According to r²SCAN+rVV10, Sn3AsS6 [P21/m] has an energy above the hull (EAH) of 130 meV atom⁻¹, an atomisation energy per atom of 3.53 eV/atom, a D(E<sub>F</sub>) of 0.23 per eV per atom, a bare electronic specific heat coefficient γ of 5.4 mJ/(mol K²), a crystal density of 4.25 g cm⁻³ and a SOC-corrected formation energy of -0.333 eV/atom. According to DFT (r2SCAN), Ca<sub>4</sub>Nb<sub>2</sub>O<sub>9</sub> [#14] has a heat capacity C<sub>v</sub> at 50 K of 39 J/(mol K), a heat capacity C<sub>v</sub> at 100 K of 123 J/(mol K), a heat capacity C<sub>v</sub> at 200 K of 238 J/(mol K), a heat capacity C<sub>v</sub> at 298 K of 296 J/(mol K), a heat capacity C<sub>v</sub> at 600 K of 350 J/(mol K) and a heat capacity C<sub>v</sub> at 1000 K of 364 J/(mol K). At the PBEsol+DMFT level, Co<sub>3</sub>Pt<sub>2</sub>PdNi<sub>2</sub> [#47] (+1.2% [001] uniaxial strain) shows a Sommerfeld coefficient γ of 213.52 mJ/(mol K²). According to DFT (r2SCAN), LaIrPtAl<sub>2</sub> [#129] has an energy above the hull (EAH) of 0.0 meV atom⁻¹, an atomisation energy per atom of 5.90 eV/atom, a D(E<sub>F</sub>) of 0.55 per eV per atom, a bare electronic specific heat coefficient γ of 6.45 mJ/(mol K²), a crystal density of 10.06 g cm⁻³ and a SOC-corrected formation energy of -1.105 eV/atom.